First-principles data

## Mg3Ag2Al in P4/mmm, No. 123
r2SCAN meta-GGA results
energy above hull: 55 meV/atom
cohesive energy: 2.53 eV/atom
states at Fermi level: 0.26 per eV per atom
unenhanced Sommerfeld coefficient: 3.66 mJ/(mol K²)
density: 4.76 g/cm³

## SnTeSe in Pmn21, No. 31
r²SCAN+rVV10 results
energy above hull: 45 meV/atom
cohesive energy: 3.16 eV/atom
states at Fermi level: 0.11 per eV per atom
unenhanced Sommerfeld coefficient: 0.78 mJ/(mol K²)
density: 6.11 g/cm³
formation energy with spin-orbit coupling: -0.272 eV/atom

## Sc2ZrCo2 in C2/c, No. 15
r2SCAN meta-GGA results
energy above hull: 151 meV/atom
cohesive energy: 4.76 eV/atom
states at Fermi level: 0.80 per eV per atom
unenhanced Sommerfeld coefficient: 9.40 mJ/(mol K²)
density: 5.58 g/cm³

## SrNi4C2 in Cmmm, No. 65
r2SCAN meta-GGA results
energy above hull: 119 meV/atom
cohesive energy: 5.08 eV/atom
states at Fermi level: 0.34 per eV per atom
unenhanced Sommerfeld coefficient: 5.67 mJ/(mol K²)
density: 6.71 g/cm³

## Ca2Rh3P2 in C2/m, No. 12
r2SCAN meta-GGA results
energy above hull: 103 meV/atom
cohesive energy: 4.82 eV/atom
states at Fermi level: 0.54 per eV per atom
unenhanced Sommerfeld coefficient: 8.89 mJ/(mol K²)
density: 6.12 g/cm³

## ThNiPH in P4/nmm, No. 129
r2SCAN meta-GGA results
energy above hull: 0.0 meV/atom
cohesive energy: 5.10 eV/atom
states at Fermi level: 0.09 per eV per atom
unenhanced Sommerfeld coefficient: 0.88 mJ/(mol K²)
density: 9.28 g/cm³
formation energy with spin-orbit coupling: -1.020 eV/atom

## Mg17AuAl11 in Cm, No. 8
r2SCAN meta-GGA results
energy above hull: 5 meV/atom
cohesive energy: 2.55 eV/atom
states at Fermi level: 0.32 per eV per atom
unenhanced Sommerfeld coefficient: 22.0 mJ/(mol K²)
density: 2.66 g/cm³
formation energy with spin-orbit coupling: -0.072 eV/atom

## MoRu3 in P63/mmc, No. 194
r2SCAN meta-GGA results
energy above hull: 0.0 meV/atom
cohesive energy: 6.18 eV/atom
states at Fermi level: 0.98 per eV per atom
unenhanced Sommerfeld coefficient: 9.24 mJ/(mol K²)
density: 11.86 g/cm³

## WMo4 in I4/m, No. 87
r2SCAN meta-GGA results
energy above hull: 4 meV/atom
cohesive energy: 6.10 eV/atom
states at Fermi level: 0.52 per eV per atom
unenhanced Sommerfeld coefficient: 6.10 mJ/(mol K²)
density: 12.01 g/cm³
formation energy with spin-orbit coupling: 0.005 eV/atom

## Sc3Mg3IrGe2 in P-62m, No. 189
r2SCAN meta-GGA results
energy above hull: 0.0 meV/atom
cohesive energy: 4.27 eV/atom
states at Fermi level: 0.48 per eV per atom
unenhanced Sommerfeld coefficient: 10.08 mJ/(mol K²)
density: 5.28 g/cm³
formation energy with spin-orbit coupling: -0.701 eV/atom

## Pt3Zn3Ga in R-3m
r2SCAN meta-GGA results
energy above hull: 80 meV/atom
cohesive energy: 4.00 eV/atom
states at Fermi level: 0.26 per eV per atom
unenhanced Sommerfeld coefficient: 4.27 mJ/(mol K²)
density: 12.91 g/cm³
formation energy with spin-orbit coupling: -0.497 eV/atom

## Sc2MgIr2 in Immm, No. 71
r2SCAN meta-GGA results
energy above hull: 92 meV/atom
cohesive energy: 5.61 eV/atom
states at Fermi level: 0.51 per eV per atom
unenhanced Sommerfeld coefficient: 6.05 mJ/(mol K²)
density: 9.08 g/cm³
formation energy with spin-orbit coupling: -0.797 eV/atom

## Hf4AlP in P4/mcc, No. 124
r2SCAN meta-GGA results
energy above hull: 28 meV/atom
cohesive energy: 6.12 eV/atom
states at Fermi level: 0.39 per eV per atom
unenhanced Sommerfeld coefficient: 5.46 mJ/(mol K²)
density: 11.35 g/cm³
formation energy with spin-orbit coupling: -0.712 eV/atom

## Ti6FeCo in Amm2, No. 38
r2SCAN meta-GGA results
energy above hull: 90 meV/atom
cohesive energy: 4.76 eV/atom
states at Fermi level: 0.98 per eV per atom
unenhanced Sommerfeld coefficient: 18.48 mJ/(mol K²)
density: 5.37 g/cm³

## YTa6C3S6 in C2/m, No. 12
r2SCAN meta-GGA results
energy above hull: 9 meV/atom
cohesive energy: 7.00 eV/atom
states at Fermi level: 0.23 per eV per atom
unenhanced Sommerfeld coefficient: 8.8 mJ/(mol K²)
density: 8.69 g/cm³
formation energy with spin-orbit coupling: -1.222 eV/atom

## Y4SnC2S in P-6m2, No. 187
r2SCAN meta-GGA results
energy above hull: 54 meV/atom
cohesive energy: 5.83 eV/atom
states at Fermi level: 0.16 per eV per atom
unenhanced Sommerfeld coefficient: 3.04 mJ/(mol K²)
density: 5.26 g/cm³
formation energy with spin-orbit coupling: -1.088 eV/atom

## Pd12GaBi3 in P4/mmm
r2SCAN meta-GGA results
energy above hull: 16 meV/atom
cohesive energy: 3.97 eV/atom
states at Fermi level: 0.48 per eV per atom
unenhanced Sommerfeld coefficient: 18.1 mJ/(mol K²)
density: 12.35 g/cm³
formation energy with spin-orbit coupling: -0.251 eV/atom

## V3GaC2 in P63/mmc, No. 194
r2SCAN meta-GGA results
energy above hull: 0.0 meV/atom
cohesive energy: 5.95 eV/atom
states at Fermi level: 0.57 per eV per atom
unenhanced Sommerfeld coefficient: 8.10 mJ/(mol K²)
density: 6.31 g/cm³

## Sr3Y3ScS8 in R-3m
r2SCAN meta-GGA results
energy above hull: 34 meV/atom
cohesive energy: 5.39 eV/atom
states at Fermi level: 0.27 per eV per atom
unenhanced Sommerfeld coefficient: 9.6 mJ/(mol K²)
density: 3.72 g/cm³

## Sc2MgGeC in P4/mmm, No. 123
r2SCAN meta-GGA results
energy above hull: 0.0 meV/atom
cohesive energy: 4.91 eV/atom
states at Fermi level: 0.08 per eV per atom
unenhanced Sommerfeld coefficient: 0.95 mJ/(mol K²)
density: 3.90 g/cm³

## LaMg2Ir2 in I4/mmm, No. 139
r2SCAN meta-GGA results
energy above hull: 49 meV/atom
cohesive energy: 4.84 eV/atom
states at Fermi level: 0.40 per eV per atom
unenhanced Sommerfeld coefficient: 4.65 mJ/(mol K²)
density: 9.18 g/cm³
formation energy with spin-orbit coupling: -0.497 eV/atom

## CoPt5 in C2/m, No. 12
r2SCAN meta-GGA results
energy above hull: 12 meV/atom
cohesive energy: 5.61 eV/atom
states at Fermi level: 0.83 per eV per atom
unenhanced Sommerfeld coefficient: 11.76 mJ/(mol K²)
density: 19.35 g/cm³
formation energy with spin-orbit coupling: -0.082 eV/atom

## Y4O in Pm-3m, No. 221
r2SCAN meta-GGA results
energy above hull: 146 meV/atom
cohesive energy: 5.01 eV/atom
states at Fermi level: 0.77 per eV per atom
unenhanced Sommerfeld coefficient: 9.05 mJ/(mol K²)
density: 4.93 g/cm³

## La2MnIr2 in Immm, No. 71
r2SCAN meta-GGA results
energy above hull: 4 meV/atom
cohesive energy: 5.73 eV/atom
states at Fermi level: 0.69 per eV per atom
unenhanced Sommerfeld coefficient: 8.15 mJ/(mol K²)
density: 10.7 g/cm³
formation energy with spin-orbit coupling: -0.648 eV/atom

## TiPd8 in I4/mmm, No. 139
r2SCAN meta-GGA results
energy above hull: 0.0 meV/atom
cohesive energy: 4.52 eV/atom
states at Fermi level: 0.90 per eV per atom
unenhanced Sommerfeld coefficient: 18.99 mJ/(mol K²)
density: 11.19 g/cm³

## Zr2CuGe4 in Cmcm
r2SCAN meta-GGA results
energy above hull: 0.0 meV/atom
cohesive energy: 4.96 eV/atom
states at Fermi level: 0.27 per eV per atom
unenhanced Sommerfeld coefficient: 4.55 mJ/(mol K²)
density: 7.39 g/cm³

## Pd2PtBi2 in R-3m, No. 166
r2SCAN meta-GGA results
energy above hull: 63 meV/atom
cohesive energy: 3.90 eV/atom
states at Fermi level: 0.42 per eV per atom
unenhanced Sommerfeld coefficient: 5.00 mJ/(mol K²)
density: 12.91 g/cm³
formation energy with spin-orbit coupling: -0.118 eV/atom

## Y6ZnBi2 in P-62m, No. 189
r²SCAN+rVV10 results
energy above hull: 0.0 meV/atom
cohesive energy: 4.29 eV/atom
states at Fermi level: 0.38 per eV per atom
unenhanced Sommerfeld coefficient: 8.10 mJ/(mol K²)
density: 6.57 g/cm³
formation energy with spin-orbit coupling: -0.622 eV/atom

## SrSc2In3 in P4/mmm, No. 123
r2SCAN meta-GGA results
energy above hull: 54 meV/atom
cohesive energy: 3.35 eV/atom
states at Fermi level: 0.65 per eV per atom
unenhanced Sommerfeld coefficient: 9.24 mJ/(mol K²)
density: 5.66 g/cm³

## AgAu6Sn8 in R-3, No. 148
r2SCAN meta-GGA results
energy above hull: 87 meV/atom
cohesive energy: 3.32 eV/atom
states at Fermi level: 0.34 per eV per atom
unenhanced Sommerfeld coefficient: 12.2 mJ/(mol K²)
density: 10.31 g/cm³
formation energy with spin-orbit coupling: -0.027 eV/atom

## Pd5Au6Bi in Immm, No. 71
r2SCAN meta-GGA results
energy above hull: 46 meV/atom
cohesive energy: 3.71 eV/atom
states at Fermi level: 0.31 per eV per atom
unenhanced Sommerfeld coefficient: 8.8 mJ/(mol K²)
density: 15.52 g/cm³
formation energy with spin-orbit coupling: -0.082 eV/atom

## V32N3 in P2/m, No. 10
r2SCAN meta-GGA results
energy above hull: 6 meV/atom
cohesive energy: 4.97 eV/atom
states at Fermi level: 1.09 per eV per atom
unenhanced Sommerfeld coefficient: 89.9 mJ/(mol K²)
density: 6.30 g/cm³
experimental value: V16N1.5 (alloy, tetragonal, P42/mnm): density 6 g/cm³ (X-ray density, X-ray diffraction)